When La<sub>2</sub>Te<sub>5</sub>O<sub>13</sub> [#2] is calculated with r²SCAN+rVV10, the 5p orbital population per Te atom (occupied states) is 1.9, the DOS-weighted average of E − E<sub>VBM</sub> over occupied Te 5p states is -4.00 eV, the 2p orbital population per O atom (occupied states) is 4.9 and the DOS-weighted average of E − E<sub>VBM</sub> over occupied O 2p states is -2.37 eV.